DFT results

r2SCAN meta-GGA predicts that Cu3 Ga1 La2 Zn4 in P4̄m2, no. 115 has a unscreened plasma energy of free electrons of 3.71 eV, a least unscreened plasma energy over polarisations of 2.52 eV, a lowest plasmon of 12.62 eV, a plasmonic quality −ε1/ε2 at 633 nm of 0.70, a sunlight absorbed by an opaque piece of 32 % and a daylight through a 10 nm film of 30 %.

r2SCAN meta-GGA gives a (202̄1)-oriented B1 Pd2 Sc1 surface in P6₂22, no. 180 a surface energy of 1.85 J/m2.

DFT-LDA gives USbBi in P4/nmm (+2.4% biaxial strain in the (001) plane) a net moment of 0.00 μB/atom.

r2SCAN meta-GGA gives Ag1 O3 Pd2 in P3̄m1, no. 164 a nearest neighbours (Pd–O) of 2.01 Å and a nearest neighbours (Ag–O) of 2.47 Å.